Computed values

Task: estimate the r²SCAN result for monoclinic La2IrSi in P21/m, No. 11.
Answer: permittivity at 633 nm (ε1) 4.5 and permittivity at 633 nm (ε2) 16

Task: estimate the r²SCAN result for hexagonal Mg4Rh2GaSi in P-6m2, No. 187.
Answer: permittivity at 633 nm (ε1) -0.54 and permittivity at 633 nm (ε2) 17

Task: estimate the r²SCAN result for Ir4Zn2InSn in P4/mmm.
Answer: permittivity at 633 nm (ε1) 2.8 and permittivity at 633 nm (ε2) 17

Q: What does r²SCAN give for tetragonal Ca2Ag3AuAl4 in P-4m2, No. 115?
A: The permittivity at 633 nm (ε1) is -13 and the permittivity at 633 nm (ε2) is 15.

Q: What does r²SCAN give for monoclinic Pd6AuAs in C2/m, No. 12?
A: The permittivity at 633 nm (ε1) is -8.4 and the permittivity at 633 nm (ε2) is 18.

Task: estimate the r²SCAN result for trigonal Mg6Pd2Zn in P-3m1, No. 164.
Answer: permittivity at 633 nm (ε1) -17 and permittivity at 633 nm (ε2) 20

Q: What does r²SCAN give for monoclinic Ti6CN5 in C2/m, No. 12?
A: The permittivity at 633 nm (ε1) is -5.9 and the permittivity at 633 nm (ε2) is 2.9.

Q: What does r²SCAN give for tetragonal LaNi2Ga2 in P4/nmm, No. 129?
A: The permittivity at 633 nm (ε1) is -7.6 and the permittivity at 633 nm (ε2) is 17.